First-principles data

Nb3SBr7 (space group P3m1) was studied in r2SCAN+rVV10 shifted to the HSE06 gap, where its computed absorption onset relative to the band gap equals 0.00 eV, its lowest photon energy with direct absorption coefficient α_dir ≥ 10 μm⁻¹ equals 1.86 eV and its η_max of an ideal 0.5 μm thick solar cell (direct transitions only) equals 30.2 %. Within r2SCAN+rVV10, Sr17Ta10S42 (space group P1) is found to have a CBM effective mass of 13.00 m_0. Within r2SCAN meta-GGA, HfNiGe (space group F-43m) is found to have a Froehlich coupling parameter of the electron polaron of 0.202, an electron polaron stabilization energy of 6.8 meV, a conduction-band polaron mass of 0.69 m_0, a Frohlich coupling strength for holes of 0.217 and a hole polaron stabilization energy of 7.3 meV. Within r2SCAN meta-GGA, Ba2HFCl2 (space group P-4m2) (remark: without LO-TO splitting) is found to have a top zone-centre optical mode of 844 cm⁻¹. Within r2SCAN+rVV10 with HSE06 band edges, Se vacancy in Si2SeS3 (space group Cm) is found to have a no-phonon line energy for hole trapping by the defect in charge state -1 of 3.20 eV, a mean phonon energy E_ph for capture of a hole by the -1 charge state of 33 meV and a photoluminescence peak energy for radiative recombination of a valence-band hole with the defect in charge state -1 of 2.50 eV. Ga2Al2As3Sb (space group Cmm2) was studied in HSE06 hybrid DFT, where its computed E_g^dir equals 1.150 eV. CaAg4Al4 (space group I4/m) was studied in r2SCAN meta-GGA, where its plasma frequency equals 3.67 eV, its √⟨v_F²⟩ equals 7.74 ×10⁵ m/s, its interconnect figure of merit ρλ equals 30.3 ×10⁻¹⁶ Ω m², its ħω_p,min equals 3.25 eV, its ω_p,max equals 4.38 eV and its ρλ product along the best axis equals 22.7 ×10⁻¹⁶ Ω m². A hydrogen interstitial defect in arsenopyrite-type rhodium diphosphide (space group P2_1/c) (growth conditions most conducive to defect formation) was studied in r2SCAN with HSE06 band edges (remark: further charges may be stable), where its defect formation energy at mid-gap equals 1.74 eV.